Simulation summary

Q: What does MACE-MPA-0 (machine-learned potential) give for Ta3NaCs2O9 (space group P-3m1)?
A: The elastic constant C44 is 113.1 GPa, the Poisson's ratio (Voigt–Reuss–Hill average) is 0.241, the longitudinal sound velocity vl (polycrystalline) is 6.367 km s⁻¹, the vt (polycrystal) is 3.717 km s⁻¹ and the Debye temperature derived from elastic moduli is 512.6 K.

Task: estimate the DFT-r2SCAN result for InCa3P3 (space group Pnma).
Answer: CBM effective mass 0.36 mₑ

Task: estimate the r2SCAN+rVV10 result for Li6I5Br (space group C2/m).
Answer: E_form -1.42 eV atom⁻¹

Q: What does r2SCAN with HSE06 band edges give for YRh5 on GaAs(110) (remark: this method failed its lab check)?
A: The barrier height ΦBn is 0.70 eV and the barrier height ΦBp is 0.52 eV.

Q: What does DFT-r2SCAN give for Mo2O11P2 (space group P21/m)?
A: The hole effective mass along b is 1.5 mₑ, the effective mass of holes at an angle of 2° to [101] is 6.7 mₑ and the effective mass of holes at an angle of 13° to [10−1] is 36 mₑ.

Q: What does r2SCAN shifted to the HSE06 gap give for W2AlCuO8 (space group P2/c)?
A: The refractive index along the b axis at 589 nm is 3.54, the RI at 589 nm (vibration direction 14° from a) is 3.88 and the n (λ = 589 nm, E at 42° to c) is 4.33.

Task: estimate the r2SCAN+rVV10 result for Hf3AlN(001) (Cmcm) on top of SrN6(001) (Fddd).
Answer: minimum interfacial distance 2.03 Å and dipole-induced potential shift at the interface -1.26 eV

Task: estimate the DFT-r2SCAN result for olivine-type Mn2SiS4 (at a temperature of 600 K).
Answer: median free path ℓ of the phonons that carry heat 15 nm, median group velocity of heat-carrying phonons 2.9 km s⁻¹ and median heat-carrier lifetime 4.6 ps

Task: estimate the r2SCAN+U+rVV10 result for Np2MnI8 (space group C2/m).
Answer: magnetization 0.36 T

Task: estimate the DFT-r2SCAN result for AlPt6Ba2P (space group R-3m).
Answer: bare intraband plasma frequency ħω_p 2.21 eV, minimum Drude plasma frequency over polarization directions 1.09 eV, lowest-energy plasmon 11.17 eV, solar absorptance αs (opaque) 48 %, visible light transmittance of a 10 nm film 26 % and bandwidth of hyperbolic dispersion 0.00 eV

Task: estimate the DFT-r2SCAN result for LaCsSiO4 (space group P21/m).
Answer: cesium electric field gradient (Vzz) 7.14 ×10²¹ V/m², asymmetry parameter of the electric field gradient at Cs 0.02, absolute value of the nuclear quadrupole coupling constant of cesium 0.592 MHz, highest Cs NQR frequency 0.127 MHz, lanthanum electric field gradient (Vzz) 11.1 ×10²¹ V/m² and asymmetry parameter of the electric field gradient at La 0.95

Q: What does DFT-r2SCAN give for ZnAgMgCa (space group F-43m)?
A: The Im ε_inter at ħω = 0.5 eV is 93, the Im ε_inter at ħω = 0.75 eV is 75, the Im ε_inter at ħω = 1 eV is 30, the Im ε_inter at ħω = 1.25 eV is 14, the Im ε_inter at ħω = 1.5 eV is 8.5 and the Im ε_inter at ħω = 2 eV is 4.5.

Q: What does DFT-HSE06 give for cubic Mg3Sb2?
A: The theoretical direct band gap is 1.77 eV, the theoretical fundamental gap including spin–orbit effects is 1.55 eV and the theoretical direct band gap with SOC is 1.55 eV.
In experiments on Mg3Sb2 (hexagonal, P-3m1), the band gap is 0.82 eV.

Task: estimate the r2SCAN+rVV10 with HSE06 band edges result for N on S's site in BiScS3 (space group P21/m) (site 2e at 0.52 0.25 0.36).
Answer: (+1/−1) CTL above the VBM 0.25 eV and (+1/−1) CTL below the CBM 1.57 eV

Q: What does DFT-r2SCAN give for Sr7Au5 (space group C2/m)?
A: The C44 is 9.7 GPa, the C55 is 12.0 GPa, the C66 is 18.3 GPa, the C15 is -2.3 GPa, the C25 is -0.1 GPa and the C35 is 1.1 GPa.

Q: What does DFT-r2SCAN give for Sn3FeSr (space group I4mm)?
A: The bulk modulus is 50 GPa.

Q: What does r2SCAN+rVV10 give for NdTlTe2 (space group R-3m)?
A: The root-mean-square displacement of Tl along one axis at 0 K is 0.045 Å, the root-mean-square displacement of Nd along one axis at 0 K is 0.038 Å and the root-mean-square displacement of Te along one axis at 0 K is 0.040 Å.

Task: estimate the HSEsol result for V3W6Mo2 (space group C2/m).
Answer: N(E) within ~0.4 eV of EF 0.398 states/eV per atom

Task: estimate the DFT-r2SCAN result for Sc7Ag8LaBa16O32 (space group I4/mmm).
Answer: average volume per atom 18.4 Å^3/atom

Task: estimate the WC result for TiFe3Si2 (space group P-3m1) (remark: doubtful: it includes the strain energy of another functional's geometry).
Answer: alloy formation enthalpy from the Pm-3m parent compounds FeSi and FeTi -179.0 meV per atom

Task: estimate the r2SCAN+rVV10 and r2SCAN result for AgBaP (space group P63/mmc).
Answer: peak center of the strongest Raman line 226 cm-1, % of total integrated Raman intensity in the dominant peak 76, Raman efficiency dS/dΩ of the most intense line 2300 ×10⁻⁹ per cm per sr, sum of the scattering efficiencies of all Raman lines 3000 ×10⁻⁹ per cm per sr and average electronic dielectric constant 10.78

Task: estimate the r2SCAN+rVV10 result for Al2MgSe4 (space group P-42m).
Answer: E_hull 18 meV per atom, E_coh 4.01 eV atom⁻¹ and density 3.75 g/cm^3

Task: estimate the DFT-r2SCAN result for Al3CuCo2 (space group P4/mmm).
Answer: density of states at the Fermi level 0.24 per eV per atom

Task: estimate the HSE06+SOC result for p-type conduction in Na2Ti3O7-type Ti3Li2O7 (remark: The holes are so heavy that they may hop rather than move in bands, which the calculation assumes).
Answer: highest power factor normalised by the relaxation time at 300 K 11 ×10¹⁰ W/(m K² s)